First-principles data

CaMg2F6 (Pbcn)
functional: r²SCAN
total magnetic moment per formula unit: 0.00 μB

Li4O (I41/amd, No. 141)
functional: r²SCAN
total magnetic moment per formula unit: 0.00 μB

VSi2 (Fm-3m, No. 225)
functional: MGGAC
remark: another spin order may be lower
total magnetic moment per formula unit: 2.28 μB

BiMoSbSe5 (P1, No. 1)
functional: r2SCAN+rVV10
total magnetic moment per formula unit: 0.00 μB

BaSrFe2O6 (R-3m)
functional: r2SCAN+U
total magnetic moment per formula unit: 5.0 μB

infinite-layer NdNiO2
functional: HSEsol
remark: doubtful; other calculations of this phase find no net moment
total magnetic moment per formula unit: 2.08 μB

U2MnSi3 (Pmm2, No. 25)
functional: r²SCAN
total magnetic moment per formula unit: 2.69 μB

Fe5(PO4)4 (P-1, No. 2)
functional: r2SCAN+U
total magnetic moment per formula unit: 0.00 μB

FeB4 (P63/mmc, No. 194)
functional: HSE
total magnetic moment per formula unit: 1.97 μB

PbMnO3 (P4mm)
functional: r2SCANh
total magnetic moment per formula unit: 3.0 μB

ZrCoNi6 (P4/mmm, No. 123)
functional: GGA-PBEsol
remark: another spin order may be lower
total magnetic moment per formula unit: 3.50 μB

ErPdSb (F-43m, No. 216)
functional: WC
remark: other calculations of this phase find no net moment
total magnetic moment per formula unit: 2.66 μB

Zr3Cd4 (I4/mmm, No. 139)
functional: r2SCAN+rVV10
total magnetic moment per formula unit: 0.00 μB

InNb3O6 (P-62m, No. 189)
functional: r²SCAN
total magnetic moment per formula unit: 0.00 μB

Na3Bi2CrSe6 (C2/m, No. 12)
functional: r2SCAN+rVV10
total magnetic moment per formula unit: 3.0 μB

FeBNP (P-6m2)
functional: SCAN
remark: not the ground state
total magnetic moment per formula unit: 3.71 μB